DFT results

Compound	Symmetry	System	Theory	Mean phonon Γ/ω at 300 K (r2SCAN BTE) [%]	Relative coherence contribution to the lattice thermal conductivity at 300 K (BTE, r2SCAN) [%]
TmPtOS2Cl	P-3m1	temperature: 300	Boltzmann equation in r2SCAN+rVV10	0.5	0.0